According to DFT-r2SCAN, substitutional Al on the Sc site in Sc2O3 glass (mean over sites, Fermi level at the valence band's top, against fcc Al and hcp Sc) (remark: the same calculation in HSE06 failed its lab check; a learned potential made the glass) has an E_f (q = +1) of 1.46 eV, an E_f (q = 0) of 1.77 eV and an E_f (q = -1) of 5.90 eV.
At the DFT-r2SCAN level, an O-on-N antisite in Al3NO3 glass (mean over sites, Fermi level at the valence band's top, against O2 molecules and N2 molecules) (remark: the same calculation in HSE06 failed its lab check in oxides; a learned potential made the glass) shows an E_f (q = +1) of -4.94 eV, an E_f (q = 0) of -1.28 eV and an E_f (q = -1) of 2.06 eV.
According to RPA+ on HSE06's orbitals, the neutral O vacancy in rhombohedral yttrium oxyfluoride (neutral) (remark: this method missed its lab check) has a formation energy with the chemical potential set to half the energy of a free O2 molecule of 7.32 eV.
At the DFT-r2SCAN level, substitutional Sr on the Si site in SiN1.333 glass (mean over sites, Fermi level at the valence band's top, against fcc Sr and Si) (remark: the same calculation in HSE06 failed its lab check in oxides; a learned potential made the glass) shows an E_f (q = 0) of 3.49 eV, an E_f (q = -1) of 4.29 eV and an E_f (q = -2) of 5.34 eV.
According to DFT-r2SCAN, substitutional Cd on the Ga site in Ga2O3 glass (mean over sites, Fermi level at the valence band's top, against hcp Cd and α-Ga) (remark: the same calculation in HSE06 failed its lab check; a learned potential made the glass) has an E_f (q = 0) of 3.93 eV and an E_f (q = -1) of 4.51 eV.
According to DFT-r2SCAN, substitutional S on the O site in Hf2Si2N2O5 glass (mean over sites, Fermi level at the valence band's top, against orthorhombic S8 and O2 molecules) (remark: the same calculation in HSE06 failed its lab check in oxides; a learned potential made the glass) has an E_f (q = +2) of 3.25 eV, an E_f (q = +1) of 4.06 eV, an E_f (q = 0) of 4.22 eV and an E_f (q = -1) of 7.37 eV.
At the DFT-r2SCAN level, Cl in an interstitial position in TiO2 glass (mean over sites, Fermi level at the valence band's top, against Cl2 molecules) (remark: the same calculation in HSE06 failed its lab check; a learned potential made the glass) shows an E_f (q = +1) of 0.12 eV, an E_f (q = 0) of 1.73 eV and an E_f (q = -1) of 2.38 eV.
At the DFT-r2SCAN level, substitutional Ti on the Te site in TeO2 glass (mean over sites, Fermi level at the valence band's top, against ω-Ti and trigonal Te) (remark: the same calculation in HSE06 failed its lab check; a learned potential made the glass) shows an E_f (q = +1) of -6.76 eV, an E_f (q = 0) of -6.43 eV, an E_f (q = -1) of -3.94 eV and an E_f (q = -2) of -2.20 eV.
At the DFT-r2SCAN level, B in an interstitial position in LaAlO3 glass (mean over sites, Fermi level at the valence band's top, against α-rhombohedral B) (remark: the same calculation in HSE06 failed its lab check; a learned potential made the glass) shows an E_f (q = +3) of -7.41 eV, an E_f (q = +2) of -4.01 eV and an E_f (q = +1) of -1.28 eV.
At the DFT-r2SCAN level, substitutional Au on the Y site in Y2O3 glass (mean over sites, Fermi level at the valence band's top, against fcc Au and hcp Y) (remark: the same calculation in HSE06 failed its lab check; a learned potential made the glass) shows an E_f (q = +1) of 8.82 eV, an E_f (q = 0) of 9.20 eV, an E_f (q = -1) of 11.10 eV and an E_f (q = -2) of 12.47 eV.
According to DFT-r2SCAN, substitutional Sc on the Hf site in HfO2 glass (mean over sites, Fermi level at the valence band's top, against hcp Sc and hcp Hf) (remark: the same calculation in HSE06 failed its lab check; a learned potential made the glass) has an E_f (q = 0) of 2.22 eV and an E_f (q = -1) of 2.62 eV.
At the DFT-r2SCAN level, substitutional Sb on the Si site in SiO2 glass (mean over sites, Fermi level at the valence band's top, against rhombohedral Sb and Si) (remark: the same calculation in HSE06 failed its lab check; a learned potential made the glass) shows an E_f (q = +1) of 4.53 eV, an E_f (q = 0) of 6.34 eV and an E_f (q = -1) of 9.01 eV.